Computed values

K2RuO2F4 [C2/m]
functional: r2SCAN
remark: doubtful
directionally averaged hole effective mass (harmonic mean): 7.118 m_e

InPdY2 [P4/mmm, No. 123]
functional: r2SCAN
plasma energy ħω_p: 4.38 eV
v_F,rms: 6.01 ×10⁵ m/s
λ × ρ_0: 16.0 ×10⁻¹⁶ Ω m²
lowest Drude plasma frequency: 4.30 eV
Drude plasma energy (maximum over directions): 4.54 eV
ρλ along the most favorable axis: 14.0 ×10⁻¹⁶ Ω m²

IK2O6Tb [Fm-3m, No. 225]
functional: r²SCAN shifted to the HSE06 gap
remark: 4f levels left out
refractive index n (λ → ∞): 1.81
clamped-ion dielectric permittivity ε(∞): 3.29
refractive index at 589 nm: 1.84
Abbe value: 46
E_onset (direct absorption, α = 1/μm): 5.50 eV
calculated optical absorption onset relative to E_g: 1.26 eV

LaSc2Fe [P4/mmm]
functional: r2SCAN
total magnetic moment per atom: 0.15 Bohr magnetons per atom

Hf3GaC2 [P63/mmc]
functional: BEEF-vdW
E_f: -0.89 eV atom⁻¹

Fe2I8KTl [C2/m, No. 12]
functional: r²SCAN+U+rVV10
E above hull: 96 meV per atom
ρ_calc: 4.52 g/cm^3
DFT+SOC formation energy: -0.510 eV atom⁻¹

Im-3m Ta (110)/C2/c SrGeO3 (100) interface, coincidence cell 3
functional: r²SCAN+rVV10
remark: this method failed a lab check: work of separation
ideal work of separation: 1.16 J m⁻²

filled skutterudite As12Fe4La [Im-3, No. 204]
functional: PBEsol+DMFT at 600 K with a fixed double counting
DMFT magnetic-ion character of the band-edge states (lesser of the two edge values, 0 if there is no gap or a broad band defines it): 0.00 %

AuNi3P8 [R-3, No. 148]
functional: r2SCAN
E_f: -0.31 eV atom⁻¹

FePtRuV [Pmmm, No. 47]
functional: MACE-MPA-0 (machine-learned potential)
E_f: -0.29 eV atom⁻¹

Al2CuIrRu2 [P4/mmm, No. 123], In_Ru, substituted fraction x = 1/8
functional: PBEsol
D(E) averaged from about 0.4 eV below to about 0.4 eV above E_F: 0.770 states/eV per atom

Cu2MgSnTe4 [I-42m, No. 121], N_Te, growth conditions most conducive to defect formation
functional: r²SCAN+rVV10 with HSE06 band edges
formation energy (E_F = E_g/2): 2.64 eV

S5SeSn2Zr [P3m1, No. 156], +1.6% (0001) biaxial strain
functional: r²SCAN+D3(BJ)
lowest zone-center optical phonon frequency (negative if imaginary): 21.77 cm-1

NbNi2O6Sc [P4/nmm, No. 129]
functional: r²SCAN+U
E_f: -2.31 eV atom⁻¹

C16H15BrN2S2 [P-1, No. 2]
functional: r²SCAN+rVV10
mean atomic volume: 10.2 A^3/atom

Ni2PSi [Pmmn, No. 59]
functional: r2SCAN
V_zz(P): 1.75 ×10²¹ V/m²
(V_xx − V_yy)/V_zz at the P site: 0.75